Simulation summary

formula	symmetry	theory	result
In3Ga2Sb5	Cm	PBEsol	Hill-averaged shear modulus GH 23.86 GPa; polycrystalline Young's modulus (Hill) 60.97 GPa; Poisson's ratio (Voigt–Reuss–Hill average) 0.278; empirically estimated Vickers hardness 3.603 GPa; polycrystalline P-wave velocity 3.701 km s⁻¹; aggregate shear-wave velocity VS 2.054 km s⁻¹
CrNdO3	Pnma	r2SCAN+U	bulk/shear modulus ratio 1.94; longitudinal speed of sound 6.81 km s⁻¹; S-wave velocity VS 3.77 km s⁻¹; mean sound velocity vm 4.20 km s⁻¹; Debye temperature 553 K; minimum lattice thermal conductivity κ_min 1.6 W m-1 K-1
ordered Sr0.5Ca0.5	R-3m	r2SCAN	V/N 49.7 Å^3/atom
Ba2InPd4Zn3	P-4m2	r2SCAN	400–700 nm absorption cross section per volume of a sphere in water in the small-particle limit 28 μm²/μm³; 700–1350 nm absorption cross section per volume of a sphere in water in the small-particle limit 5.4 μm²/μm³